formula; symmetry; method; remark; result; measured
FeCo₇; Immm, orthorhombic; r²SCAN; -; "formation energy relative to the convex hull 1 meV/atom; cohesive energy 4.77 eV/atom; total DOS at the Fermi energy 0.83 per eV per atom; Sommerfeld constant without mass enhancement 15.60 mJ/(mol K²); crystal density 8.78 g/cm^3"; -
HfPdIn₂; P4/mmm, tetragonal; r²SCAN; -; "formation energy relative to the convex hull 61 meV/atom; cohesive energy 4.25 eV/atom; total DOS at the Fermi energy 0.33 per eV per atom; Sommerfeld constant without mass enhancement 3.08 mJ/(mol K²); crystal density 11.03 g/cm^3; ΔE_f with SOC -0.432 eV/atom"; -
TiSb (titanium monoantimonide); P6₃/mmc, hexagonal; r²SCAN; -; "formation energy relative to the convex hull 57 meV/atom; cohesive energy 4.12 eV/atom; total DOS at the Fermi energy 0.49 per eV per atom; Sommerfeld constant without mass enhancement 2.32 mJ/(mol K²); crystal density 6.45 g/cm^3; ΔE_f with SOC -0.510 eV/atom"; -
Ac₂HgO₂; I4/mmm, tetragonal; r2SCAN+rVV10; -; "formation energy relative to the convex hull 0.0 meV/atom; cohesive energy 5.47 eV/atom; total DOS at the Fermi energy 0.47 per eV per atom; Sommerfeld constant without mass enhancement 5.50 mJ/(mol K²); crystal density 9.34 g/cm^3; ΔE_f with SOC -2.670 eV/atom"; -
ScAuIn; P6̄2m, hexagonal; r²SCAN; -; "formation energy relative to the convex hull 5 meV/atom; cohesive energy 4.03 eV/atom; total DOS at the Fermi energy 0.22 per eV per atom; Sommerfeld constant without mass enhancement 1.56 mJ/(mol K²); crystal density 9.68 g/cm^3; ΔE_f with SOC -0.770 eV/atom"; -
TbPtAl; Pnma; r²SCAN; 4f levels left out; "formation energy relative to the convex hull 0.0 meV/atom; total DOS at the Fermi energy 0.47 per eV per atom; Sommerfeld constant without mass enhancement 3.30 mJ/(mol K²); crystal density 10.73 g/cm^3; ΔE_f with SOC -1.238 eV/atom"; -
Ti4PdN2; Cmcm; r²SCAN; -; "formation energy relative to the convex hull 38 meV/atom; cohesive energy 5.97 eV/atom; total DOS at the Fermi energy 0.58 per eV per atom; Sommerfeld constant without mass enhancement 9.52 mJ/(mol K²); crystal density 6.21 g/cm^3"; -
ordered Hf₀.₅Ti₀.₅Ag₂; P4/mmm, tetragonal; r²SCAN; -; "formation energy relative to the convex hull 90 meV/atom; cohesive energy 3.72 eV/atom; total DOS at the Fermi energy 0.34 per eV per atom; Sommerfeld constant without mass enhancement 2.43 mJ/(mol K²); crystal density 10.27 g/cm^3; ΔE_f with SOC 0.032 eV/atom"; -
Sc₄Pd₂Ag; R3̄m, rhombohedral; r²SCAN; -; "formation energy relative to the convex hull 84 meV/atom; cohesive energy 4.42 eV/atom; total DOS at the Fermi energy 0.74 per eV per atom; Sommerfeld constant without mass enhancement 12.18 mJ/(mol K²); crystal density 5.87 g/cm^3"; -
LaMgPd₂Ga; I4̄m2, tetragonal; r²SCAN; -; "formation energy relative to the convex hull 74 meV/atom; cohesive energy 4.08 eV/atom; total DOS at the Fermi energy 0.54 per eV per atom; Sommerfeld constant without mass enhancement 6.35 mJ/(mol K²); crystal density 7.24 g/cm^3"; -
Mn₆TaO₁₂; R3̄, rhombohedral; r2SCAN+U; -; "formation energy relative to the convex hull 65 meV/atom; total DOS at the Fermi energy 0.19 per eV per atom; Sommerfeld constant without mass enhancement 8.6 mJ/(mol K²); crystal density 5.78 g/cm^3; ΔE_f with SOC -2.143 eV/atom"; -
AgAu; Pmmn, orthorhombic; r²SCAN; -; "formation energy relative to the convex hull 26 meV/atom; cohesive energy 3.20 eV/atom; total DOS at the Fermi energy 0.27 per eV per atom; Sommerfeld constant without mass enhancement 1.28 mJ/(mol K²); crystal density 14.53 g/cm^3; ΔE_f with SOC -0.050 eV/atom"; Ag0.5Au0.5 (alloy, Fm-3m): formation enthalpy -0.95 kcal/mol (solid solution)
LaFe5P3; Cmcm; r²SCAN; -; "formation energy relative to the convex hull 25 meV/atom; cohesive energy 4.76 eV/atom; total DOS at the Fermi energy 0.51 per eV per atom; Sommerfeld constant without mass enhancement 10.89 mJ/(mol K²); crystal density 6.54 g/cm^3"; -
TbNiC2; Amm2; r²SCAN; -; "formation energy relative to the convex hull 0.0 meV/atom; total DOS at the Fermi energy 0.28 per eV per atom; Sommerfeld constant without mass enhancement 2.68 mJ/(mol K²); crystal density 8.24 g/cm^3"; -
Nb₅B₂Sb; I4/mcm, tetragonal; r²SCAN; -; "formation energy relative to the convex hull 52 meV/atom; cohesive energy 6.44 eV/atom; total DOS at the Fermi energy 0.28 per eV per atom; Sommerfeld constant without mass enhancement 5.28 mJ/(mol K²); crystal density 8.25 g/cm^3; ΔE_f with SOC -0.556 eV/atom"; -
CaAgGa₂Al₂; P3̄m1, trigonal; r²SCAN; -; "formation energy relative to the convex hull 124 meV/atom; cohesive energy 3.19 eV/atom; total DOS at the Fermi energy 0.29 per eV per atom; Sommerfeld constant without mass enhancement 4.14 mJ/(mol K²); crystal density 4.89 g/cm^3"; -
NbMn₂Pt₃; P4/mmm, tetragonal; r²SCAN; -; "formation energy relative to the convex hull 9 meV/atom; cohesive energy 5.72 eV/atom; total DOS at the Fermi energy 0.24 per eV per atom; Sommerfeld constant without mass enhancement 3.42 mJ/(mol K²); crystal density 14.33 g/cm^3; ΔE_f with SOC -0.719 eV/atom"; -
TiCrRh₆; P4/mmm, tetragonal; r²SCAN; -; "formation energy relative to the convex hull 17 meV/atom; cohesive energy 5.50 eV/atom; total DOS at the Fermi energy 0.86 per eV per atom; Sommerfeld constant without mass enhancement 16.24 mJ/(mol K²); crystal density 10.83 g/cm^3"; -
Sr2Au3Ga; Pmm2; r²SCAN; -; "formation energy relative to the convex hull 5 meV/atom; cohesive energy 3.54 eV/atom; total DOS at the Fermi energy 0.56 per eV per atom; Sommerfeld constant without mass enhancement 7.92 mJ/(mol K²); crystal density 9.14 g/cm^3; ΔE_f with SOC -0.759 eV/atom"; -
Ca₂Cu₃Zn₂; C2/m, monoclinic; r²SCAN; -; "formation energy relative to the convex hull 47 meV/atom; cohesive energy 2.84 eV/atom; total DOS at the Fermi energy 0.43 per eV per atom; Sommerfeld constant without mass enhancement 7.00 mJ/(mol K²); crystal density 5.10 g/cm^3"; -
CaCo₁₂B₆; R3̄m, rhombohedral; r²SCAN; -; "formation energy relative to the convex hull 33 meV/atom; cohesive energy 5.24 eV/atom; total DOS at the Fermi energy 0.55 per eV per atom; Sommerfeld constant without mass enhancement 24.5 mJ/(mol K²); crystal density 7.22 g/cm^3"; -
V₂AlC (vanadium aluminum carbide); R3̄m, rhombohedral; r²SCAN; -; "formation energy relative to the convex hull 95 meV/atom; cohesive energy 5.63 eV/atom; total DOS at the Fermi energy 0.88 per eV per atom; Sommerfeld constant without mass enhancement 8.24 mJ/(mol K²); crystal density 4.84 g/cm^3"; "V2AlC (MAX phase, P63/mmc): Sommerfeld coefficient 9.08 mJ/(mol K²) (low-temperature heat capacity); V2AlC (P63/mmc): density 4.81 g/cm³ (polycrystal)"
TiFeGe; P6̄2m, hexagonal; r²SCAN; -; "formation energy relative to the convex hull 17 meV/atom; cohesive energy 4.91 eV/atom; total DOS at the Fermi energy 0.51 per eV per atom; Sommerfeld constant without mass enhancement 3.63 mJ/(mol K²); crystal density 6.93 g/cm^3"; -
MgRuRhSb; F4̄3m, cubic; r²SCAN; -; "formation energy relative to the convex hull 59 meV/atom; cohesive energy 4.40 eV/atom; total DOS at the Fermi energy 0.41 per eV per atom; Sommerfeld constant without mass enhancement 3.92 mJ/(mol K²); crystal density 9.45 g/cm^3; ΔE_f with SOC -0.399 eV/atom"; -
CaYAgAu; F-43m; r²SCAN; -; "formation energy relative to the convex hull 50 meV/atom; cohesive energy 3.71 eV/atom; total DOS at the Fermi energy 0.68 per eV per atom; Sommerfeld constant without mass enhancement 6.36 mJ/(mol K²); crystal density 7.70 g/cm^3; ΔE_f with SOC -0.596 eV/atom"; -
MgCuIn₂; P4mm, tetragonal; r²SCAN; -; "formation energy relative to the convex hull 116 meV/atom; cohesive energy 2.60 eV/atom; total DOS at the Fermi energy 0.41 per eV per atom; Sommerfeld constant without mass enhancement 3.92 mJ/(mol K²); crystal density 6.49 g/cm^3"; -
TiGa₂; I4₁/amd, tetragonal; r²SCAN; -; "formation energy relative to the convex hull 0.0 meV/atom; cohesive energy 3.94 eV/atom; total DOS at the Fermi energy 0.31 per eV per atom; Sommerfeld constant without mass enhancement 2.19 mJ/(mol K²); crystal density 6.74 g/cm^3"; -
Sc₅Ni₂Bi; I4/mcm, tetragonal; r²SCAN; -; "formation energy relative to the convex hull 18 meV/atom; cohesive energy 4.44 eV/atom; total DOS at the Fermi energy 0.88 per eV per atom; Sommerfeld constant without mass enhancement 16.56 mJ/(mol K²); crystal density 5.53 g/cm^3; ΔE_f with SOC -0.463 eV/atom"; -
YNi2Rh3; P6/mmm; r²SCAN; -; "formation energy relative to the convex hull 38 meV/atom; cohesive energy 5.32 eV/atom; total DOS at the Fermi energy 0.90 per eV per atom; Sommerfeld constant without mass enhancement 12.72 mJ/(mol K²); crystal density 9.31 g/cm^3"; -
Y₄Bi₂SbAs; P2/m, monoclinic; r2SCAN+rVV10; -; "formation energy relative to the convex hull 28 meV/atom; cohesive energy 4.89 eV/atom; total DOS at the Fermi energy 0.12 per eV per atom; Sommerfeld constant without mass enhancement 2.24 mJ/(mol K²); crystal density 6.95 g/cm^3; ΔE_f with SOC -1.345 eV/atom"; -
AuSbAs₂; R3m, rhombohedral; r²SCAN; -; "formation energy relative to the convex hull 126 meV/atom; cohesive energy 2.84 eV/atom; total DOS at the Fermi energy 0.40 per eV per atom; Sommerfeld constant without mass enhancement 3.80 mJ/(mol K²); crystal density 9.04 g/cm^3; ΔE_f with SOC 0.086 eV/atom"; -
V₃Co₃Ga₂; R3m, rhombohedral; r²SCAN; -; "formation energy relative to the convex hull 67 meV/atom; cohesive energy 4.48 eV/atom; total DOS at the Fermi energy 0.36 per eV per atom; Sommerfeld constant without mass enhancement 6.72 mJ/(mol K²); crystal density 7.94 g/cm^3"; -